intermetallic BaMg5Ag2 [#71] was studied in r2SCAN, where its permittivity at 633 nm (ε1) equals -14 and its permittivity at 633 nm (ε2) equals 11. Within r2SCAN, zirconium tin antimonide (Zr6SnSb2) [#189] is found to have a shear modulus of 51.9 GPa, a Young's modulus of 135 GPa, a Poisson ratio of 0.31, a density of 7.32 g/cm³, a hydrostatic bulk modulus of 115 GPa and a universal anisotropy index of 0.06. LiO6RuSb2 [#146] (in the unit cell of LiRuBi2O6) was studied in PBEsol, where its lowest optical phonon at the zone centre (negative if imaginary) equals 106.9 cm⁻¹. Within r2SCAN+rVV10, CsSrPSe4 [P21/m] is found to have an electron effective mass of 0.67 m_e. lithium strontium chromium nitride (Li3SrCrN3) [#148] was studied in r2SCAN, where its formation energy equals -0.8 eV/atom. Within r2SCAN, the 119Sn Mössbauer spectrum of zirconium tin nitride (Zr4SnN3) [#194] is found to have an isomer shift against CaSnO3 or SnO2 (Sn) of 2.06 mm/s, a quadrupole splitting (Sn) of 2.30 mm/s, a field gradient Vzz (Sn) of -27.8 ×10²¹ V/m² and a field gradient's asymmetry (Sn) of 0.00. Within r2SCAN, titanium vanadium nitride (Ti3VN4) [#65] is found to have a density of states within about 0.4 eV of the Fermi level of 0.479 states/eV per atom. intermetallic SrCaIr4 [#216] was studied in r2SCAN, where its sizes of spin moments (with spin-orbit coupling, Ir) equals 0.13 μB and its net spin moment (with spin-orbit coupling) equals 0.48 μB per formula unit. A (102)-oriented surface of barium lanthanum zinc oxide (BaLa2ZnO5) [#140] was studied in r2SCAN+rVV10, where its surface ionization energy equals 4.1 eV. Within r2SCAN, intermetallic ZrTaRu2 [#123] is found to have a magnetisation of 0.065 T and a spin polarisation at Fermi level of 48 %. Within r2SCAN, a (100)-oriented surface of ordered BaZr0.75Ti0.25O3 [#107] (Ba4O4 termination above Zr3TiO8, from the bulk band edges) is found to have a surface ionization energy of 3.7 eV. Si(Zn) in Ag2SiTe4Zn [#82] was studied in HSE06, where its transition level above valence band (+2/0) equals 0.61 eV and its transition level below conduction band (+2/0) equals 0.95 eV. Within r2SCAN+rVV10, C13H17BCl2N2 [#9] is found to have a mean Bader charge (C) of 0.09 e, a mean Bader charge (H) of 0.05 e, a mean Bader charge (B) of 2.02 e, a mean Bader charge (N) of -1.32 e and a mean Bader charge (Cl) of -0.71 e. potassium lithium scandium chloride (KLi2ScCl6) [#146] was studied in r2SCAN, where its nearest neighbours (Li–Cl) equals 2.44 Å, its nearest neighbours (Sc–Cl) equals 2.50 Å and its nearest neighbours (K–Cl) equals 2.98 Å. As2C2Hf3Ta [#156] was studied in r2SCAN, where its interband ε2 (0.5 eV) equals 42, its interband ε2 (0.75 eV) equals 23, its interband ε2 (1 eV) equals 20, its interband ε2 (1.25 eV) equals 22, its interband ε2 (1.5 eV) equals 21 and its interband ε2 (2 eV) equals 17. BIrNY [#129] was studied in r2SCAN, where its field gradient Vzz (Y) equals -12.6 ×10²¹ V/m², its field gradient's asymmetry (Y) equals 0.00 and its field gradient's asymmetry (B) equals 0.00. sodium calcium rhenium nitride (NaCa2ReN4) [#31] was studied in r2SCAN, where its bulk modulus equals 61 GPa. Within r2SCAN+SOC, La2CuAl3 [Cm] is found to have a volume of 23 Å³/atom. Within r2SCAN, CSScZr [#186] is found to have a quadrupole coupling size (S) of 3.55 MHz and a highest NQR line (S) of 1.77 MHz. Within r2SCAN, ordered Y3CSe0.5S1.5 [#12] is found to have a resistivity times mean free path along worst axis of 34.6 ×10⁻¹⁶ Ω m². Within HSE06, ClILi [#1] is found to have a formation energy of -1.1 eV/atom. Within HSE06, intermetallic CuIr3 [#65] is found to have a volume of 14 Å³/atom. Within r2SCAN, AsKO3 [#60] is found to have an energy above hull of 0.0 meV/atom, a cohesive energy of 4.12 eV/atom and a density of 3.35 g/cm³. Within r2SCAN+rVV10, C10H9ClN2O6 [#2] is found to have an energy above hull of 486 meV/atom, a cohesive energy of 4.74 eV/atom and a density of 1.67 g/cm³.